Calculated properties

[DFT (r2SCAN)] orthorhombic Pd3Au4In in Immm: ε″ (interband, 0.5 eV) = 59, ε″ (interband, 0.75 eV) = 33, ε″ (interband, 1 eV) = 26, ε″ (interband, 1.25 eV) = 19, ε″ (interband, 1.5 eV) = 16, ε″ (interband, 2 eV) = 16
[DFT (r2SCAN)] B2 CoFe in Pm-3m, (110) in-plane biaxial strain of +1.5%: magnetization M = 2.4 μ_B/atom [expt.: unstrained CoFe (ordered CsCl type, Pm-3m): saturation moment per atom = 2.5 μB (298 K, atomically ordered, approximate value)]